Simulation summary

| Crystal | Symmetry | Functional | Result |
|---|---|---|---|
| Sr$_2$Lu$_2$O$_5$ | Cmcm, No. 63 | HSE06 | calculated direct gap E$_g$^dir 4.95 eV; calculated density 7.49 g/cc; energy relative to the most stable decomposition products 48 meV per atom |
| ordered In$_{0.5}$Ga$_{0.5}$S | I4/mcm, No. 140 | r²SCAN+rVV10 | calculated direct gap E$_g$^dir 0.62 eV |
| CaZrF6 | Cmme | HSE06 | calculated direct gap E$_g$^dir 8.63 eV |
| Cs$_2$TlBiF$_6$ | Fm$\bar{3}$m, No. 225 | HSE06 | calculated direct gap E$_g$^dir 4.10 eV; calculated density 5.43 g/cc; energy relative to the most stable decomposition products 16 meV per atom |